First-principles data

Task: estimate the PBE+U result for CuNiInF6 [P42nm, no. 102].
Answer: unit cell volume 239.8 Å³ and number of atoms in the cell 18

Q: What does r²SCAN give for corderoite (Hg3S2Cl2) [I213, no. 199]?
A: The conventional cell volume (Z = 4) is 741.4 Å³.

Task: estimate the PBEsol result for Heusler Ni2MnSn [Fm-3m, no. 225].
Answer: volume of the unit cell (Z = 4) 212.0 Å³

Task: estimate the r²SCAN result for ScHfPt6 [Fm-3m].
Answer: unit cell volume (Z = 4) 508.8 Å³ and volume per atom 15.90 Å³

Q: What does r²SCAN give for NiIn4 [I4/mmm, no. 139]?
A: The volume of the conventional unit cell (10 atoms) is 215.6 Å³.

Q: What does PBEsol give for AlB2-type yttrium diboride [P6/mmm, no. 191]?
A: The unit-cell volume (Z = 1) is 35.49 Å³.

Q: What does PBE give for Fe2CoNi [P4/mmm, no. 123]?
A: The cell volume is 46.40 Å³, the number of formula units Z is 1 and the volume per atom is 11.60 Å³.

Q: What does PBEsol give for Fe2AgAl3 [P4/mmm, no. 123]?
A: The unit cell volume (6 atoms) is 77.56 Å³ and the volume per atom is 12.93 Å³.

Q: What does PBEsol give for EuAu [Cmcm]?
A: The volume of the unit cell (Z = 4) is 205.1 Å³ and the volume per atom is 25.64 Å³.

Q: What does r2SCAN+rVV10 give for scheelite-type scandium vanadate [I41/a, no. 88]?
A: The unit cell volume (Z = 4) is 247.7 Å³.

Q: What does r2SCAN+U give for barium cuprate [C2/m, no. 12]?
A: The volume of the conventional unit cell (8 atoms) is 176.0 Å³ and the volume per atom is 22.00 Å³.

Task: estimate the MACE-MPA-0 (machine-learned potential) result for MgPbZn2Te4 [P-4m2, no. 115].
Answer: unit cell volume (8 atoms) 282.0 Å³

Task: estimate the r2SCAN+rVV10 result for In2SeS [P-6m2, no. 187].
Answer: volume of the unit cell 224.2 Å³, number of formula units Z 2 and volume per atom 28.02 Å³

Q: What does r2SCAN+U give for Mn2WO5 [P21/c]?
A: The conventional cell volume (Z = 4) is 417.6 Å³.

Task: estimate the r²SCAN result for Ba8Zr3Sb4O24 [Pm-3m].
Answer: cell volume V (39 atoms) 571.0 Å³

Q: What does PBEsol give for Fe7Co4Ni3 [P4mm, no. 99]?
A: The unit cell volume is 153.6 Å³ and the number of atoms in the cell is 14.